Calculated properties

- C₄H₁₂Cl₃CuN₂ (C2/c): r2SCAN+rVV10 hole effective mass along a direction 2° from [101̄] 22 m0, b-axis hole effective mass 25 m0
- BaSb₂S₄ (P2₁/c): r2SCAN+rVV10 hole effective mass along the a axis 0.90 m0, b-axis hole effective mass 2.2 m0, out-of-plane hole effective mass (⊥ ab) 9.6 m0
- AuCuRb₂Br₂Cl₄ (I4/mmm): r2SCAN+rVV10 ab-plane hole mass 0.28 m0, hole effective mass along the c axis 0.58 m0
- TcCs₄SiS₆ (P1): r2SCAN+rVV10 effective mass of holes at 4° to the b-axis 15 m0, hole effective mass along a direction 2° from [101̄] 25 m0
- MoTlBr₅ (P1̄): r2SCAN+U+rVV10 effective mass of holes at 14° to the b-axis 1.4 m0, effective hole mass along a direction tilted 14° from the normal to the a–b plane 3.2 m0, hole effective mass at 17° from the a axis 7.0 m0
- Er₂OBr₃ (C2/m): r2SCAN+rVV10 b-axis hole effective mass 3.7 m0
- Ba3H5Cl (Cmcm): r2SCAN hole effective mass along the a axis 0.58 m0, hole effective mass along the c axis 0.76 m0, b-axis hole effective mass 4.6 m0
- TaGaBi₂O₇ (Imma): r2SCAN hole effective mass along the a axis 3.9 m0, hole effective mass along the c axis 4.2 m0, b-axis hole effective mass 5.5 m0